DFT results

[r²SCAN+rVV10] Pm-3n V3Sb(110) on P-4m2 InGaAs2(100) [zincblende (110)] (remark: this method failed a lab check: work of separation): interfacial work of separation = 3.63 J m⁻²
[r²SCAN+rVV10] Os(0001)/Sr-ended orthorhombic perovskite-type SrZrO₃(101) interface (remark: this method failed a lab check: a work of adhesion's change between two substrates): interfacial work of separation = 0.94 J m⁻², min(W_sep, 2γ_metal) = 0.94 J m⁻², wetting angle = 138 deg